Computed values

With DFT-r2SCAN, we obtain for RhIr$_{2}$Pt (space group #99) a mean Bader effective charge Q$_{B}$ of Rh of 0.12 e, a mean Bader effective charge Q$_{B}$ of Ir of 0.03 e and a mean Bader effective charge Q$_{B}$ of Pt of -0.19 e.